DFT results

crystal; case; theory; median free path (heat carriers) [nm]; median speed (heat carriers) [km/s]; median lifetime (heat carriers) [ps]
ilmenite-type ZnMnO3; evaluated at temperature T = 300 K; r2SCAN+U; 58; 3.9; 12